Computed values

compound & symmetry & case & theory & result \\
\hline
Cs7Cu6F19 & P21/c & - & DFT (r2SCAN) & energy above hull 1 meV/atom; cohesive energy 3.79 eV/atom; density 4.90 g/cm³ \\
VPdCaO$_5$ & P$\bar{1}$ & at 600 K & DFT (r2SCAN) & cubic forces at classical thermal displacements percent of harmonic 22; four phonon percent of heat carrying phonons scattering 24; tunnelling percent of conductivity 32 \\